Simulation summary

Zr3Ti3B2S4 [P3m1] by r2SCAN => unit cell volume 184.6 Å³, number of formula units Z 1
CaNiCu [#74] by r2SCAN => unit cell volume 190.1 Å³, number of formula units Z 4
Au₆Sn₂Bi₃Sb [#38] by r2SCAN => unit cell volume 586.2 Å³, number of formula units Z 2, volume per atom 24.43 Å³
BaPdO₃ [#221] by PBEsol => unit cell volume 65.39 Å³, number of atoms in the cell 5, volume per atom 13.08 Å³
TlFeCl₆ [#148] by MS0 => unit cell volume (hexagonal axes, Z = 3) 582.5 Å³, volume per atom 24.27 Å³
CdHgZnTe₃ [#44] by MACE-MPA-0 (machine-learned potential) => unit cell volume (12 atoms) 413.1 Å³, volume per atom 34.42 Å³
KAg₃O₂ [#72] by r2SCAN => unit cell volume 434.6 Å³, number of atoms in the cell 24
InBS₃ [#155] by r2SCAN+rVV10 => unit cell volume (hexagonal axes) 307.5 Å³, number of formula units Z 3, volume per atom 20.50 Å³